NaCaYF6 (P3) by HSE06+BSE -> binding energy of the lowest direct exciton 1.364 eV, energy of the lowest bright exciton 8.462 eV, refractive index at 589 nm with excitons 1.580
rock-salt CaO (Fm-3m) by HSE06+BSE -> binding energy of the lowest direct exciton 0.474 eV, energy of the lowest bright exciton 5.157 eV, refractive index at 589 nm with excitons 2.011 [experiment: refractive index = 1.837 (cubic, 293 K)]
ordered Sn0.5Ge1.5O3 (R3), at 1 GPa by HSE06+BSE -> binding energy of the lowest direct exciton 0.473 eV, energy of the lowest bright exciton 3.810 eV, refractive index at 589 nm with excitons 2.295
wurtzite beryllium oxide (P6_3mc), uniaxial [0001] strain of -1.5% by HSE06+BSE -> binding energy of the lowest direct exciton 0.660 eV, energy of the lowest bright exciton 8.922 eV, refractive index at 589 nm with excitons 1.790 [experiment: unstrained BeO (hexagonal, P63mc): refractive index = 1.719 (293 K); unstrained BeO (wurtzite, P63mc): exciton binding energy = 175 meV]
trifluorosilane (SiHF3) (Cmc2_1) by HSE06+BSE -> binding energy of the lowest direct exciton 3.337 eV, energy of the lowest bright exciton 6.904 eV, refractive index at 589 nm with excitons 1.401
C6H18Si2S (C2/c) by HSE06+BSE -> binding energy of the lowest direct exciton 1.432 eV, energy of the lowest bright exciton 4.844 eV, refractive index at 589 nm with excitons 1.735
K2NiF4-type rubidium tetrafluorozincate by G0W0+BSE -> binding energy of the lowest direct exciton 2.262 eV, energy of the lowest bright exciton 8.393 eV, refractive index at 589 nm with excitons 1.453
Mg5ZnO6 (P-3m1) by HSE06+BSE -> binding energy of the lowest direct exciton 0.600 eV, refractive index at 589 nm with excitons 1.859
aluminum tantalate (AlTaO4) (Cmcm) by G0W0+BSE -> binding energy of the lowest direct exciton 0.848 eV, energy of the lowest bright exciton 5.805 eV, refractive index at 589 nm with excitons 1.948
r-BN (R3m), +2% uniaxial strain along [11-20], other dimensions held by HSE06+BSE -> binding energy of the lowest direct exciton 0.833 eV, energy of the lowest bright exciton 5.084 eV, refractive index at 589 nm with excitons 2.224 [experiment: unstrained BN (4-coordinated): refractive index = 2.117 (at 589 nm); unstrained BN (hBN, P63/mmc): exciton binding energy = 149 meV (single crystal, optical absorption and cathodoluminescence)]
β-KrF2 (P42/mnm), at 2 GPa by HSE06+BSE -> binding energy of the lowest direct exciton 4.337 eV, energy of the lowest bright exciton 4.566 eV
BaAl2B2O7 (R32) by HSE06+BSE -> binding energy of the lowest direct exciton 1.204 eV, energy of the lowest bright exciton 5.222 eV, refractive index at 589 nm with excitons 1.647